HSE06 predicts that a vanadium atom occupying a zinc lattice site in cubic ordered Cd0.75Zn0.25Te [P-43m, no. 215] has a ZPL energy for electron capture by the +1 charge state of 1.08 eV, a reorganization energy for electron capture by the q = +1 defect of 0.31 eV, an average phonon energy for electron capture in charge state +1 of 16 meV, a lower bound on the electron–phonon coupling strength (Huang–Rhys S) for electron capture at defect charge +1 of 19.1, a classical barrier for nonradiative electron capture in the +1 charge state of 0.48 eV and a peak emission energy Eem for electron capture at charge +1 (if radiative) of 0.77 eV. r2SCAN+rVV10 with HSE06 band edges gives a sulfur-on-molybdenum antisite defect in hexagonal molybdenum sulfide selenide [P-6m2, no. 187] (1d (1/3, 2/3, z) with z = 0.5) a ZPL energy for electron capture by the +1 charge state of 0.70 eV, a reorganization energy for electron capture by the q = +1 defect of 0.07 eV, a peak emission energy Eem for electron capture at charge +1 (if radiative) of 0.63 eV and an emission linewidth at room temperature for electron capture by the +1 charge state of 0.14 eV. r2SCAN+rVV10 with HSE06 band edges gives a fluorine atom occupying a sulfur lattice site in triclinic ordered GeSe0.25S0.75 [P-1, no. 2] (2i position, fractional coordinates 0.3, 0.81, 0.85) a ZPL energy for electron capture by the 0 charge state of 0.87 eV, a reorganization energy for electron capture by the q = 0 defect of 0.23 eV, an average phonon energy for electron capture in charge state 0 of 21 meV, a lower bound on the electron–phonon coupling strength (Huang–Rhys S) for electron capture at defect charge 0 of 11.2, a classical barrier for nonradiative electron capture in the 0 charge state of 0.44 eV and a peak emission energy Eem for electron capture at charge 0 (if radiative) of 0.64 eV. r2SCAN with HSE06 band edges gives Ta on Ho's site in HoTaO4 [C2/c] (remark: further charges may be stable) a ZPL energy for hole capture by the +1 charge state of 3.97 eV, a lattice relaxation energy for hole capture by the +1 charge state of 0.91 eV, a mean phonon energy of the q → q + 1 hole-capture transition with q = +1 of 73 meV, a Huang–Rhys factor S (lower bound, hole capture, q = +1) of 12.4, a classical hole capture barrier from the configuration coordinate diagram (initial charge +1) of 2.56 eV and a free-to-bound emission peak (radiative hole capture, initial q = +1) of 3.06 eV. r2SCAN with HSE06 band edges gives O on Te's site in arsenopyrite-type RuSbTe [P21/c] (remark: further charges may be stable) a ZPL energy for electron capture by the +1 charge state of 0.64 eV, a reorganization energy for electron capture by the q = +1 defect of 0.20 eV, an average phonon energy for electron capture in charge state +1 of 42 meV, a lower bound on the electron–phonon coupling strength (Huang–Rhys S) for electron capture at defect charge +1 of 4.8, a classical barrier for nonradiative electron capture in the +1 charge state of 0.24 eV and a peak emission energy Eem for electron capture at charge +1 (if radiative) of 0.44 eV. r2SCAN with HSE06 band edges gives interstitial Sr in SrV2O6 [C2/m] (remark: further charges may be stable; The perfect crystal gains by a distortion that a defect or a carrier set off in another calculation, so it is probably unstable at 0 K, and these numbers are for the undistorted form) a ZPL energy for hole capture by the +1 charge state of 3.05 eV, a lattice relaxation energy for hole capture by the +1 charge state of 0.84 eV, a mean phonon energy of the q → q + 1 hole-capture transition with q = +1 of 82 meV, a Huang–Rhys factor S (lower bound, hole capture, q = +1) of 10.3, a classical hole capture barrier from the configuration coordinate diagram (initial charge +1) of 1.45 eV and a free-to-bound emission peak (radiative hole capture, initial q = +1) of 2.21 eV. r2SCAN with HSE06 band edges gives a manganese atom occupying a germanium lattice site in tetragonal BeGeN2 [I-42d, no. 122] a ZPL energy for electron capture by the +1 charge state of 2.44 eV, a reorganization energy for electron capture by the q = +1 defect of 0.65 eV, an average phonon energy for electron capture in charge state +1 of 92 meV, a lower bound on the electron–phonon coupling strength (Huang–Rhys S) for electron capture at defect charge +1 of 7.1 and a peak emission energy Eem for electron capture at charge +1 (if radiative) of 1.79 eV. HSE06 gives a vacant oxygen site in ordered Hf0.5Zr0.5O2 [P21, no. 4] (at (0.43, 0.14, 0.37), Wyckoff 2a) (remark: further charges may be stable) a ZPL energy for hole capture by the +1 charge state of 3.66 eV, a lattice relaxation energy for hole capture by the +1 charge state of 1.11 eV, a mean phonon energy of the q → q + 1 hole-capture transition with q = +1 of 52 meV, a Huang–Rhys factor S (lower bound, hole capture, q = +1) of 21.4, a classical hole capture barrier from the configuration coordinate diagram (initial charge +1) of 1.46 eV and a free-to-bound emission peak (radiative hole capture, initial q = +1) of 2.55 eV. r2SCAN+rVV10 with HSE06 band edges predicts that interstitial H in CdZn4Te4Se [Imm2] has a ZPL energy for electron capture by the 0 charge state of 1.47 eV, a reorganization energy for electron capture by the q = 0 defect of 0.63 eV, an average phonon energy for electron capture in charge state 0 of 30 meV, a lower bound on the electron–phonon coupling strength (Huang–Rhys S) for electron capture at defect charge 0 of 21.1, a classical barrier for nonradiative electron capture in the 0 charge state of 0.28 eV and a peak emission energy Eem for electron capture at charge 0 (if radiative) of 0.84 eV. r2SCAN with HSE06 band edges gives a phosphorus atom occupying a silicon lattice site in clinopyroxene zinc metasilicate [C2/c, no. 15] a ZPL energy for hole capture by the 0 charge state of 5.20 eV, a lattice relaxation energy for hole capture by the 0 charge state of 1.45 eV, a mean phonon energy of the q → q + 1 hole-capture transition with q = 0 of 57 meV, a Huang–Rhys factor S (lower bound, hole capture, q = 0) of 25.5, a classical hole capture barrier from the configuration coordinate diagram (initial charge 0) of 2.42 eV and a free-to-bound emission peak (radiative hole capture, initial q = 0) of 3.75 eV. r2SCAN with HSE06 band edges predicts that a vacant beryllium site in cubic ZnBe3Te4 [P-43m, no. 215] has a ZPL energy for electron capture by the -1 charge state of 1.89 eV, a reorganization energy for electron capture by the q = -1 defect of 0.12 eV, a peak emission energy Eem for electron capture at charge -1 (if radiative) of 1.77 eV and an emission linewidth at room temperature for electron capture by the -1 charge state of 0.18 eV. r2SCAN with HSE06 band edges predicts that a strontium atom occupying a cesium lattice site in orthorhombic cesium fluoroborate [Pnma, no. 62] (remark: further charges may be stable) has a ZPL energy for hole capture by the 0 charge state of 8.56 eV, a lattice relaxation energy for hole capture by the 0 charge state of 1.43 eV, a mean phonon energy of the q → q + 1 hole-capture transition with q = 0 of 45 meV, a classical hole capture barrier from the configuration coordinate diagram (initial charge 0) of 8.89 eV, a free-to-bound emission peak (radiative hole capture, initial q = 0) of 7.13 eV and a luminescence band width at room temperature for capture of a hole by the defect with charge 0 of 0.71 eV.